{"formula": "orthorhombic LiH₂PO₄", "sg": "Pna2₁", "xc": "r2SCAN", "conventional cell volume (Z = 4) [Å³]": 326.1}
{"formula": "rhombohedral Na₃EuBr₆", "sg": "R3", "xc": "r2SCAN+rVV10", "cell volume V (hexagonal axes, 30 atoms) [Å³]": 916.8}
{"formula": "tetragonal FePd₆Cu", "sg": "P4/mmm", "xc": "LDA", "unit cell volume (Z = 1) [Å³]": 107.8, "volume per atom [Å³]": 13.48}
{"formula": "inverse trirutile Cr₂MoO₆", "xc": "r2SCAN+U+rVV10", "unit cell volume (Z = 2) [Å³]": 184.5}